Crystal & Symmetry & lab value & Functional & Result \\
\hline
TaI$_{3}$Br & C2 & - & r2SCAN+rVV10 & D$_{calc}$ 6.11 g/cm^3; formation energy ΔE$_{cp}$ relative to the most competing phases 10 meV/atom; cohesive energy per atom 3.50 eV per atom \\
ThGeF$_{8}$ & P2$_{1}$/m & - & r2SCAN+rVV10 & D$_{calc}$ 5.74 g/cm^3; formation energy ΔE$_{cp}$ relative to the most competing phases -42 meV/atom; cohesive energy per atom 5.31 eV per atom \\
CsSmMnSe$_{3}$ & Cmcm & - & PBE & D$_{calc}$ 4.91 g/cm^3; formation energy ΔE$_{cp}$ relative to the most competing phases -8 meV/atom \\
NaMn$_{2}$AsS & I4mm & - & r2SCAN & D$_{calc}$ 3.71 g/cm^3; cohesive energy per atom 3.49 eV per atom \\
LaNi2Sb2 & P4/nmm & - & r2SCAN & D$_{calc}$ 8.18 g/cm^3; formation energy ΔE$_{cp}$ relative to the most competing phases -23 meV/atom; cohesive energy per atom 4.39 eV per atom; DOS at the Fermi level 0.42 per eV per atom \\
KPbF$_{3}$ & Cmcm & - & r2SCAN+rVV10 & D$_{calc}$ 5.48 g/cm^3; formation energy ΔE$_{cp}$ relative to the most competing phases 56 meV/atom; cohesive energy per atom 4.02 eV per atom \\
EuNiAs & P63/mmc & - & r2SCAN & D$_{calc}$ 7.88 g/cm^3; formation energy ΔE$_{cp}$ relative to the most competing phases -19 meV/atom; cohesive energy per atom 4.21 eV per atom; DOS at the Fermi level 1.19 per eV per atom \\
beta-lead(II) oxide & Pbcm & density = 9640 kg/m³ (yellow, 298 K), cohesive energy = 3.4134 eV per atom (yellow, 0 K) & r2SCAN+rVV10 & D$_{calc}$ 9.64 g/cm^3; formation energy ΔE$_{cp}$ relative to the most competing phases -193 meV/atom; cohesive energy per atom 4.24 eV per atom \\
TiSi$_{2}$ (titanium disilicide) & Fm$\bar{3}$m & TiSi2 (orthorhombic, Fddd): density = 4.15 g/cm³ (theoretical density) & PBEsol & D$_{calc}$ 3.396 g/cm^3; avg. NN distance r$_{NN}$ 2.547 Å; lattice parameter a 5.882 Å; shortest interatomic distance involving Ti 2.547 Å \\
CBr3F & Pnma & - & r2SCAN+D4 & D$_{calc}$ 3.42 g/cm^3; formation energy ΔE$_{cp}$ relative to the most competing phases 194 meV/atom \\
PbNbS$_{3}$ & Pc & - & r2SCAN & D$_{calc}$ 5.55 g/cm^3; formation energy ΔE$_{cp}$ relative to the most competing phases 31 meV/atom; cohesive energy per atom 4.60 eV per atom; DOS at the Fermi level 0.45 per eV per atom \\
KI & Fm-3m & density = 3.126 g/cm³ (B1), cohesive energy = 122 kcal/mol & r2SCAN+rVV10 & D$_{calc}$ 3.21 g/cm^3; formation energy ΔE$_{cp}$ relative to the most competing phases -292 meV/atom; cohesive energy per atom 2.88 eV per atom \\
MnMo2Cl12 & R-3 & - & r2SCAN+U+rVV10 & D$_{calc}$ 3.15 g/cm^3 \\
Ba$_{2}$Mn$_{2}$SnAs$_{4}$ & Pm & - & r2SCAN & D$_{calc}$ 5.17 g/cm^3; formation energy ΔE$_{cp}$ relative to the most competing phases 154 meV/atom; cohesive energy per atom 3.55 eV per atom; DOS at the Fermi level 0.21 per eV per atom \\
NbS$_{2}$Cl$_{2}$ & P$\bar{1}$ & NbS2Cl2 (monoclinic, C2/m): density = 3.45 g/cm³ (X-ray density) & r2SCAN+rVV10 & D$_{calc}$ 3.44 g/cm^3; formation energy ΔE$_{cp}$ relative to the most competing phases -56 meV/atom; cohesive energy per atom 4.39 eV per atom \\
MgCuBe & Imma & - & PBE & D$_{calc}$ 4.14 g/cm^3; formation energy ΔE$_{cp}$ relative to the most competing phases 36 meV/atom; cohesive energy per atom 3.01 eV per atom; DOS at the Fermi level 0.28 per eV per atom \\